Computed values

| compound | symmetry | functional | reflectance (450 nm) [%] | reflectance (550 nm) [%] | reflectance (633 nm) [%] | reflectance (650 nm) [%] |
|---|---|---|---|---|---|---|
| PdCu₅Ga₂ | #55 | r2SCAN meta-GGA | 59 | 63 | 64 | 66 |
| Sr5Pt2Sn | I4/mcm | r2SCAN meta-GGA | 42 | 46 | 47 | 47 |
| Ca₃PdAg₂ | #65 | r2SCAN meta-GGA | 53 | 72 | 76 | 77 |
| Mg₂Au₃Zn | #123 | r2SCAN meta-GGA | 85 | 86 | 83 | 81 |